Simulation summary

orthorhombic KNa2BO3 (#59), hydrogen interstitial defect
functional: r2SCAN with HSE06 band edges
charge-state transition level (+/-) referenced to the VBM: 3.01 eV
charge-state transition level (+/-) under the CBM: 1.67 eV

alpha-Li5AlO4, carbon substitutional on oxygen, site 8c at 0.01 0.51 0.75
functional: r2SCAN with HSE06 band edges
remark: further charges may be stable
charge-state transition level (-/2-) referenced to the VBM: 5.74 eV
charge-state transition level (-/2-) under the CBM: 0.88 eV

tetragonal LaOF (#129), nitrogen substitutional on oxygen
functional: DD-RSH-CAM
charge-state transition level (0/-) referenced to the VBM: 3.51 eV
charge-state transition level (0/-) under the CBM: 4.55 eV

cubic magnesium zinc selenide (Mg3ZnSe4) (#215), vacant magnesium site
functional: r2SCAN+rVV10 with HSE06 band edges
remark: further charges may be stable
charge-state transition level (-/2-) referenced to the VBM: 1.91 eV
charge-state transition level (-/2-) under the CBM: 1.34 eV

monoclinic ZrO2, ruthenium substitutional on zirconium
functional: DD-RSH-CAM
charge-state transition level (3+/+) referenced to the VBM: 0.71 eV
charge-state transition level (3+/+) under the CBM: 5.56 eV
charge-state transition level (-/2-) referenced to the VBM: 4.50 eV
charge-state transition level (-/2-) under the CBM: 1.77 eV
charge-state transition level (2-/3-) referenced to the VBM: 5.68 eV
charge-state transition level (2-/3-) under the CBM: 0.59 eV

Ba2SrTeO6 (R-3), N on O's site
functional: DD-RSH-CAM
charge-state transition level (3+/2+) referenced to the VBM: 0.88 eV
charge-state transition level (3+/2+) under the CBM: 6.11 eV
charge-state transition level (2+/+) referenced to the VBM: 2.56 eV
charge-state transition level (2+/+) under the CBM: 4.43 eV
charge-state transition level (+/0) referenced to the VBM: 2.75 eV
charge-state transition level (+/0) under the CBM: 4.25 eV

cubic In2O3, vacant oxygen site
functional: PBE0
remark: at or just beyond a band edge in HSE06
charge-state transition level (+/0) referenced to the VBM: 3.09 eV
charge-state transition level (+/0) under the CBM: 0.21 eV

zinkosite (ZnSO4), nitrogen substitutional on oxygen, site 4c at 0.35 0.25 0.45
functional: r2SCAN with HSE06 band edges
remark: By its imaginary polar vibration the perfect crystal would distort at 0 K, and these numbers are for the undistorted form
charge-state transition level (0/-) referenced to the VBM: 2.29 eV
charge-state transition level (0/-) under the CBM: 3.95 eV

Ag2MgGeS4 (I-4), Mg on Ge's site
functional: HSE06
charge-state transition level (+/0) referenced to the VBM: 0.23 eV
charge-state transition level (+/0) under the CBM: 2.20 eV
charge-state transition level (0/-) referenced to the VBM: 0.63 eV
charge-state transition level (0/-) under the CBM: 1.79 eV
charge-state transition level (-/2-) referenced to the VBM: 1.07 eV
charge-state transition level (-/2-) under the CBM: 1.36 eV

Mg3Si6P8 (P4332), Ge on P's site, site 8c at 0.35 0.35 0.35
functional: HSE06
charge-state transition level (+/0) referenced to the VBM: 0.16 eV
charge-state transition level (+/0) under the CBM: 2.52 eV
charge-state transition level (0/-) referenced to the VBM: 0.60 eV
charge-state transition level (0/-) under the CBM: 2.09 eV

sulvanite Cu3NbTe4, magnesium substitutional on copper
functional: r2SCAN+rVV10 with HSE06 band edges
remark: further charges may be stable
charge-state transition level (+/0) referenced to the VBM: 1.02 eV
charge-state transition level (+/0) under the CBM: 0.50 eV

LaZnSbO (P4/nmm), Te on Sb's site
functional: HSE06
charge-state transition level (+/0) referenced to the VBM: 0.58 eV
charge-state transition level (+/0) under the CBM: 0.00 eV

orthorhombic silver gallium sulfide (AgGaS2) (#33), sulfur-on-gallium antisite
functional: r2SCAN with HSE06 band edges
charge-state transition level (2-/3-) referenced to the VBM: 2.36 eV
charge-state transition level (2-/3-) under the CBM: 0.02 eV

tetragonal scheelite BiVO4, vacant bismuth site
functional: r2SCAN with HSE06 band edges
remark: further charges may be stable
charge-state transition level (+/3-) referenced to the VBM: 0.52 eV
charge-state transition level (+/3-) under the CBM: 2.77 eV

monoclinic bismuth indium gallium sulfide (BiIn2GaS6) (#11), tin substitutional on bismuth
functional: HSE06
remark: further charges may be stable
charge-state transition level (+/-) referenced to the VBM: 1.07 eV
charge-state transition level (+/-) under the CBM: 1.65 eV

diamond cubic Si, potassium interstitial defect
functional: HSE06
charge-state transition level (+/0) referenced to the VBM: 1.12 eV
charge-state transition level (+/0) under the CBM: 0.03 eV
experiment: Si (Fd-3m): defect level below the conduction band 0.073 eV (for K, donor, interstitial, ion-implanted, annealed 620 C), defect level below the conduction band 0.1 eV (for K, donor, interstitial, ion-implanted, annealed 670 C)